DFT results

According to harmonic phonons (r2SCAN+U, with PBEsol+U's Born charges), Li3CrF6 (space group R3) has a lowest q = 0 optical phonon wavenumber at the r2SCAN+U level (negative for an unstable mode) of 159 cm⁻¹, a max. phonon frequency at q = 0 (r2SCAN+U, without NAC) of 549 cm⁻¹, a wavenumber of the softest cell-doubling mode from r²SCAN+U (negative when imaginary) of 80 cm⁻¹, a lowest phonon frequency ω_min in r2SCAN+U (negative if imaginary, otherwise set to 0) of 0 cm⁻¹, a maximum phonon frequency ω_max calculated with r²SCAN+U of 658 cm⁻¹ and a centroid of the r2SCAN+U phonon DOS of 326 cm⁻¹.